[r2SCAN with spin-orbit coupling] BaSrTi₂O₆ (barium strontium titanium oxide) (Cm, no. 8): CBM Rashba splitting parameter calculated with r²SCAN = 0.02 eV Å, valley splitting Δv of the valence band edge at the r²SCAN level = 0.000 meV